Calculated properties

With r2SCAN+U, we obtain for CuTcF<sub>7</sub> [C2/c, #15] an E<sub>hull</sub> of 3 meV atom⁻¹ and a mass density of 3.55 g/cm3.